DFT results

Calculations on MnIn (space group P4/mmm, #123) with HSE06 hybrid DFT (remark: doubtful) yield a volume of the unit cell of 40.57 Å³ and a number of formula units Z of 1.

With r2SCAN+rVV10, we obtain for HgClI (space group P21/m) a unit cell volume of 207.6 Å³ and a number of atoms in the cell of 6.